1. Mn<sub>3</sub>Ta<sub>2</sub>Se<sub>8</sub> (Pbam, No. 55): r2SCAN mean Bader effective charge Q<sub>B</sub> of Mn 0.94 e, mean Bader effective charge Q<sub>B</sub> of Ta 1.63 e, mean Bader effective charge Q<sub>B</sub> of Se -0.76 e
2. PaUS<sub>4</sub> (I4<sub>1</sub>/amd, No. 141): r2SCAN mean Bader effective charge Q<sub>B</sub> of Pa 2.34 e, mean Bader effective charge Q<sub>B</sub> of U 2.06 e, mean Bader effective charge Q<sub>B</sub> of S -1.10 e
3. YIn<sub>2</sub>Sn (I-4m2, No. 119): r2SCAN mean Bader effective charge Q<sub>B</sub> of Y 1.47 e, mean Bader effective charge Q<sub>B</sub> of In -0.38 e, mean Bader effective charge Q<sub>B</sub> of Sn -0.70 e
4. YNi2Si (Pnma): r2SCAN mean Bader effective charge Q<sub>B</sub> of Y 1.65 e, mean Bader effective charge Q<sub>B</sub> of Ni -0.67 e, mean Bader effective charge Q<sub>B</sub> of Si -0.31 e
5. La₂ZnIrO₆ (R3̄): r2SCAN mean Bader effective charge Q<sub>B</sub> of La 2.15 e, mean Bader effective charge Q<sub>B</sub> of Zn 1.39 e, mean Bader effective charge Q<sub>B</sub> of Ir 1.68 e, mean Bader effective charge Q<sub>B</sub> of O -1.23 e
6. Zr<sub>6</sub>NiAl<sub>2</sub> (P-62m, No. 189): r2SCAN mean Bader effective charge Q<sub>B</sub> of Zr 0.83 e, mean Bader effective charge Q<sub>B</sub> of Ni -2.04 e, mean Bader effective charge Q<sub>B</sub> of Al -1.46 e
7. Tl<sub>4</sub>Sc<sub>3</sub>PaTe<sub>8</sub> (R-3m, No. 166): r2SCAN+rVV10 mean Bader effective charge Q<sub>B</sub> of Tl 0.49 e, mean Bader effective charge Q<sub>B</sub> of Sc 1.66 e, mean Bader effective charge Q<sub>B</sub> of Pa 1.80 e, mean Bader effective charge Q<sub>B</sub> of Te -1.09 e
8. Rb<sub>2</sub>Ce(BO<sub>3</sub>)<sub>2</sub> (R-3m, No. 166): r2SCAN mean Bader effective charge Q<sub>B</sub> of Rb 0.86 e, mean Bader effective charge Q<sub>B</sub> of Ce 2.47 e, mean Bader effective charge Q<sub>B</sub> of B 2.40 e, mean Bader effective charge Q<sub>B</sub> of O -1.50 e
9. CaLa<sub>2</sub>Te<sub>4</sub> (P2/m, No. 10): r2SCAN+rVV10 mean Bader effective charge Q<sub>B</sub> of Ca 1.48 e, mean Bader effective charge Q<sub>B</sub> of La 1.74 e, mean Bader effective charge Q<sub>B</sub> of Te -1.24 e
10. LaNi2Zn4 (P42/mnm): r2SCAN mean Bader effective charge Q<sub>B</sub> of La 1.40 e, mean Bader effective charge Q<sub>B</sub> of Ni -0.62 e, mean Bader effective charge Q<sub>B</sub> of Zn -0.04 e
11. Sc<sub>3</sub>RuGa<sub>3</sub> (C2/m, No. 12): r2SCAN mean Bader effective charge Q<sub>B</sub> of Sc 1.51 e, mean Bader effective charge Q<sub>B</sub> of Ru -1.52 e, mean Bader effective charge Q<sub>B</sub> of Ga -1.00 e
12. CaAu<sub>12</sub> (I4/mmm, No. 139): r2SCAN mean Bader effective charge Q<sub>B</sub> of Ca 1.55 e, mean Bader effective charge Q<sub>B</sub> of Au -0.13 e